Calculated properties

We ran HSE06 with spin–orbit coupling on mobile electrons in Ag2 Hg1 Se1 Si1 Te3 (Cm) and found that its peak relaxation-time-normalized power factor at 300 K is 6.8 ×10¹⁰ W/(m K² s), its peak relaxation-time-normalized power factor at 600 K is 22 ×10¹⁰ W/(m K² s) and its peak relaxation-time-normalized power factor at 900 K is 39 ×10¹⁰ W/(m K² s).
When electrons in Ga3O3(PO4) (R3m) is calculated with r2SCAN with spin–orbit coupling, the peak relaxation-time-normalized power factor at 300 K is 2.5 ×10¹⁰ W/(m K² s), the peak relaxation-time-normalized power factor at 600 K is 6.8 ×10¹⁰ W/(m K² s) and the peak relaxation-time-normalized power factor at 900 K is 12 ×10¹⁰ W/(m K² s).
We ran HSE06 with spin–orbit coupling on hole carriers in Ge2 Hf1 O8 Zr1 (I-4m2) and found that its peak relaxation-time-normalized power factor at 300 K is 30 ×10¹⁰ W/(m K² s), its peak relaxation-time-normalized power factor at 600 K is 54 ×10¹⁰ W/(m K² s) and its peak relaxation-time-normalized power factor at 900 K is 65 ×10¹⁰ W/(m K² s).
We ran HSE06 with spin–orbit coupling on mobile electrons in P2 Zr1 (Pnma) and found that its peak relaxation-time-normalized power factor at 600 K is 0.85 ×10¹⁰ W/(m K² s) and its peak relaxation-time-normalized power factor at 900 K is 4.3 ×10¹⁰ W/(m K² s).
We ran r2SCAN with spin–orbit coupling on electrons in BaSi4O9 (P321) and found that its peak τ-scaled power factor σS²/τ at 300 K under the constraint abs(S) ≥ 100 μV K⁻¹ is 3.7 ×10¹⁰ W/(m K² s) and its peak τ-scaled power factor σS²/τ at 600 K under the constraint abs(S) ≥ 100 μV K⁻¹ is 12 ×10¹⁰ W/(m K² s).
When mobile electrons in Ga1 Li1 O8 W2 (P2/c) is calculated with HSE06 with spin–orbit coupling, the peak relaxation-time-normalized power factor at 300 K is 8.3 ×10¹⁰ W/(m K² s), the peak relaxation-time-normalized power factor at 600 K is 11 ×10¹⁰ W/(m K² s) and the peak relaxation-time-normalized power factor at 900 K is 11 ×10¹⁰ W/(m K² s).
When holes in chalcopyrite CuAlS2 (I-42d) is calculated with HSE06 with spin–orbit coupling, the peak τ-scaled power factor σS²/τ at 300 K under the constraint abs(S) ≥ 100 μV K⁻¹ is 14 ×10¹⁰ W/(m K² s).
When hole carriers in Au2 Ba1 Te2 (I4_1/amd) is calculated with r2SCAN with spin–orbit coupling, the peak relaxation-time-normalized power factor at 300 K is 7.0 ×10¹⁰ W/(m K² s), the peak relaxation-time-normalized power factor at 600 K is 20 ×10¹⁰ W/(m K² s) and the peak relaxation-time-normalized power factor at 900 K is 32 ×10¹⁰ W/(m K² s).
When hole carriers in ordered MgTe0.5Se0.5 (P3m1) is calculated with r2SCAN with spin–orbit coupling, the peak relaxation-time-normalized power factor at 300 K is 6.3 ×10¹⁰ W/(m K² s), the peak relaxation-time-normalized power factor at 600 K is 12 ×10¹⁰ W/(m K² s) and the peak relaxation-time-normalized power factor at 900 K is 18 ×10¹⁰ W/(m K² s).
We ran HSE06 with spin–orbit coupling on holes in AgZnF3 (R-3c) (remark: The holes are so heavy that they may hop rather than move in bands, which the calculation assumes) and found that its peak relaxation-time-normalized power factor at 300 K is 18 ×10¹⁰ W/(m K² s), its peak relaxation-time-normalized power factor at 600 K is 16 ×10¹⁰ W/(m K² s) and its peak relaxation-time-normalized power factor at 900 K is 14 ×10¹⁰ W/(m K² s).
When mobile electrons in Ge1 Na2 Zn1 (Cmcm) is calculated with HSE06 with spin–orbit coupling, the peak τ-scaled power factor σS²/τ at 600 K under the constraint abs(S) ≥ 100 μV K⁻¹ is 26 ×10¹⁰ W/(m K² s).
When hole carriers in ordered Mg0.5Cd0.5Se (R3m) is calculated with r2SCAN with spin–orbit coupling, the peak relaxation-time-normalized power factor at 300 K is 6.7 ×10¹⁰ W/(m K² s), the peak relaxation-time-normalized power factor at 600 K is 20 ×10¹⁰ W/(m K² s) and the peak relaxation-time-normalized power factor at 900 K is 38 ×10¹⁰ W/(m K² s).
When electrons in Ag2HgSnS4 (I-42m) is calculated with r2SCAN with spin–orbit coupling (remark: The undoped crystal's own electrons and holes change the coefficient by 10 μV/K or more up to 10¹⁸ per cm³ at 600 K and up to 10¹⁹ at 900 K, and the second set's often at heavier doping and lower temperature too. Those values hang on the gap, and on giving electrons and holes the same relaxation time. r2SCAN usually makes a gap too narrow. HSE06 gives these bands a gap of 0.96 eV), the peak τ-scaled power factor σS²/τ at 900 K under the constraint abs(S) ≥ 100 μV K⁻¹ is 5.7 ×10¹⁰ W/(m K² s).
We ran HSE06 with spin–orbit coupling on hole carriers in O5 Ta2 (Cm) and found that its peak relaxation-time-normalized power factor at 300 K is 15 ×10¹⁰ W/(m K² s), its peak relaxation-time-normalized power factor at 600 K is 24 ×10¹⁰ W/(m K² s) and its peak relaxation-time-normalized power factor at 900 K is 28 ×10¹⁰ W/(m K² s).
We ran HSE06 with spin–orbit coupling on electrons in cubic perovskite RbPbCl3 (Pm-3m) and found that its peak τ-scaled power factor σS²/τ at 900 K under the constraint abs(S) ≥ 100 μV K⁻¹ is 9.3 ×10¹⁰ W/(m K² s).
When hole carriers in ordered Cd0.5Zn0.5Te (I-42d) is calculated with HSE06 with spin–orbit coupling, the peak relaxation-time-normalized power factor at 300 K is 5.7 ×10¹⁰ W/(m K² s), the peak relaxation-time-normalized power factor at 600 K is 16 ×10¹⁰ W/(m K² s) and the peak relaxation-time-normalized power factor at 900 K is 30 ×10¹⁰ W/(m K² s).